DFT results

tetragonal AgCa6Ga [No. 139] was studied in r2SCAN meta-GGA, where its energy above the convex hull equals 51 meV per atom, its cohesive energy of the solid equals 2.47 eV atom⁻¹ and its theoretical density equals 2.59 g/cm³.

tetragonal AlCoMg30O32 [No. 123] was studied in r2SCAN+U, where its energy above the convex hull equals 32 meV per atom and its theoretical density equals 3.71 g/cm³.